First-principles data

r²SCAN gives Ba3P4O13 (No. 2) a stiffness coefficient c44 of 16.6 GPa, a stiffness coefficient c55 of 23.3 GPa, a stiffness coefficient c66 of 28.1 GPa, a stiffness coefficient c14 of -2.7 GPa, a stiffness coefficient c15 of -1.0 GPa and a stiffness coefficient c16 of 0.2 GPa. r2SCAN+rVV10 predicts that CuH10As4O16 (P-1) has a stiffness coefficient c44 of 23.8 GPa, a stiffness coefficient c55 of 20.0 GPa, a stiffness coefficient c66 of 23.7 GPa, a stiffness coefficient c14 of 5.1 GPa, a stiffness coefficient c15 of -7.9 GPa and a stiffness coefficient c16 of -1.0 GPa. r²SCAN predicts that RbC3O3 (C2/m) has a stiffness coefficient c46 of -4.6 GPa. r²SCAN predicts that Sc4CoNi2Pt (R-3m) has a stiffness coefficient c11 of 194 GPa, a stiffness coefficient c12 of 80.7 GPa, a stiffness coefficient c13 of 76.6 GPa, a stiffness coefficient c33 of 195 GPa, a stiffness coefficient c44 of 58.7 GPa and a stiffness coefficient c14 of -2.6 GPa. r²SCAN gives La2Au4GaAl3 (P-4m2) a stiffness coefficient c11 of 164 GPa, a stiffness coefficient c12 of 54.8 GPa, a stiffness coefficient c13 of 86.0 GPa, a stiffness coefficient c33 of 146 GPa, a stiffness coefficient c44 of 47.4 GPa and a stiffness coefficient c66 of 29.5 GPa. r²SCAN predicts that LaP3O9 (No. 20) has a stiffness coefficient c11 of 159 GPa, a stiffness coefficient c12 of 63.9 GPa, a stiffness coefficient c13 of 31.0 GPa, a stiffness coefficient c22 of 144 GPa, a stiffness coefficient c23 of 14.0 GPa and a stiffness coefficient c33 of 117 GPa. r²SCAN gives SmHP4O12 (No. 2) a stiffness coefficient c11 of 105 GPa, a stiffness coefficient c12 of -4.9 GPa, a stiffness coefficient c13 of 26.6 GPa, a stiffness coefficient c22 of 76.2 GPa, a stiffness coefficient c23 of 12.3 GPa and a stiffness coefficient c33 of 103 GPa. r²SCAN gives Al2Pt3Ni (No. 65) a stiffness coefficient c44 of 44.2 GPa, a stiffness coefficient c55 of 118 GPa and a stiffness coefficient c66 of 138 GPa. r²SCAN predicts that Ir3Zr4 (No. 166) has a stiffness coefficient c11 of 244 GPa, a stiffness coefficient c12 of 141 GPa, a stiffness coefficient c13 of 137 GPa, a stiffness coefficient c33 of 223 GPa, a stiffness coefficient c44 of 60.2 GPa and a stiffness coefficient c14 of 13.5 GPa. r²SCAN gives Ir2La3Si4 (No. 12) a stiffness coefficient c44 of 39.0 GPa, a stiffness coefficient c55 of 68.3 GPa, a stiffness coefficient c66 of 43.7 GPa, a stiffness coefficient c15 of -18.3 GPa, a stiffness coefficient c25 of -10.8 GPa and a stiffness coefficient c35 of -24.6 GPa. r²SCAN predicts that La5C2Cl9 (No. 2) has a stiffness coefficient c24 of -1.7 GPa, a stiffness coefficient c25 of -0.6 GPa, a stiffness coefficient c26 of 0.1 GPa, a stiffness coefficient c34 of -8.4 GPa, a stiffness coefficient c35 of -3.7 GPa and a stiffness coefficient c36 of 0.0 GPa. r²SCAN predicts that Pd7Sc3 (No. 12) has a stiffness coefficient c11 of 222 GPa, a stiffness coefficient c12 of 128 GPa, a stiffness coefficient c13 of 91.9 GPa, a stiffness coefficient c22 of 207 GPa, a stiffness coefficient c23 of 119 GPa and a stiffness coefficient c33 of 242 GPa. r2SCAN+rVV10 predicts that Al2Ba2As3 (No. 12) has a stiffness coefficient c46 of 7.6 GPa. r²SCAN gives Au2CuLa8 (No. 12) a stiffness coefficient c11 of 59.7 GPa, a stiffness coefficient c12 of 23.3 GPa, a stiffness coefficient c13 of 26.0 GPa, a stiffness coefficient c22 of 53.9 GPa, a stiffness coefficient c23 of 31.2 GPa and a stiffness coefficient c33 of 51.8 GPa. r²SCAN predicts that Ba3Ge4Si2 (No. 12) has a stiffness coefficient c46 of -0.8 GPa. r²SCAN gives Ti3Rh2Pt (Cmmm) a stiffness coefficient c11 of 271 GPa, a stiffness coefficient c12 of 179 GPa, a stiffness coefficient c13 of 160 GPa, a stiffness coefficient c22 of 271 GPa, a stiffness coefficient c23 of 160 GPa and a stiffness coefficient c33 of 313 GPa.